Calculated properties

NiPd9Pt2 (P4/mmm)
functional: r²SCAN
total magnetic moment per atom: 0.41 Bohr magnetons per atom

MnSn2Te4 (C2/m)
functional: r2SCAN+rVV10
total magnetic moment per atom: 0.00 Bohr magnetons per atom

lanthanum gadolinium antimonide La2GdSb3 (P-3m1, No. 164)
functional: r2SCAN+rVV10
total magnetic moment per atom: 1.17 Bohr magnetons per atom

Sb3O4F (P2/c, No. 13)
functional: r2SCAN+rVV10
total magnetic moment per atom: 0.00 Bohr magnetons per atom

intermetallic CrPt12In3 (P4/mmm, No. 123)
functional: r²SCAN
total magnetic moment per atom: 0.00 Bohr magnetons per atom

intermetallic ScVPd6 (P4/mmm, No. 123)
functional: r²SCAN
total magnetic moment per atom: 0.00 Bohr magnetons per atom

thallium strontium oxide Tl2Sr4O7 (Cmcm, No. 63)
functional: r²SCAN
total magnetic moment per atom: 0.00 Bohr magnetons per atom

ZnNdAsO (R-3m, No. 166)
functional: HSE06
remark: 4f moments left out
total magnetic moment per atom: 0.00 Bohr magnetons per atom

calcium copper fluoride CaCuF4 (Pnc2, No. 30)
functional: r²SCAN
total magnetic moment per atom: 0.17 Bohr magnetons per atom

potassium calcium neptunium bromide KCaNpBr6 (P-31c, No. 163)
functional: r2SCAN+U
total magnetic moment per atom: 0.44 Bohr magnetons per atom

intermetallic Hf4Co2IrCu (R-3m, No. 166)
functional: r²SCAN
total magnetic moment per atom: 0.25 Bohr magnetons per atom

MnK2I2Cl4 (I4/mmm, No. 139)
functional: GGA-PBEsol
total magnetic moment per atom: 0.33 Bohr magnetons per atom

TiVPtS6 (Cm), -3% biaxial strain in the (010) plane
functional: BEEF-vdW
total magnetic moment per atom: 0.11 Bohr magnetons per atom

titanium manganese sulfide TiMn2S6 (C2/m, No. 12), two-dimensional crystal, 2 ML
functional: TM
total magnetic moment per atom: 0.66 Bohr magnetons per atom

lanthanum cadmium selenide La2CdSe4 (I-42d, No. 122)
functional: r2SCAN+rVV10
total magnetic moment per atom: 0.00 Bohr magnetons per atom

rubidium yttrium rhenium nitride Rb2YReN4 (Pc, No. 7)
functional: r²SCAN
total magnetic moment per atom: 0.00 Bohr magnetons per atom

potassium sodium plutonium chloride KNaPuCl6 (Cm, No. 8)
functional: optB86b-vdW+U
total magnetic moment per atom: 0.44 Bohr magnetons per atom

lanthanum cobalt antimonide La3Co3Sb (P63/m, No. 176), (0001)-oriented surface, 10.6 Å thick
functional: r²SCAN
total magnetic moment per atom: 0.46 Bohr magnetons per atom

intermetallic FePdNi (Imm2, No. 44)
functional: r²SCAN
total magnetic moment per atom: 1.35 Bohr magnetons per atom

MgCo2P2O8F2 (P-1, No. 2)
functional: r2SCAN+U
total magnetic moment per atom: 0.00 Bohr magnetons per atom

RhAg2SiSe5 (I4/mmm, No. 139)
functional: r2SCAN+rVV10
total magnetic moment per atom: 0.00 Bohr magnetons per atom

titanium ruthenium sulfide Ti4RuS8 (C2/m, No. 12)
functional: r²SCAN
total magnetic moment per atom: 0.00 Bohr magnetons per atom

rubidium sodium manganese oxide Rb2NaMnO4 (P21/m, No. 11)
functional: r2SCAN+U
total magnetic moment per atom: 0.25 Bohr magnetons per atom

manganese cobalt germanide Mn3Co4Ge (P4/mmm, No. 123)
functional: r²SCAN
total magnetic moment per atom: 1.63 Bohr magnetons per atom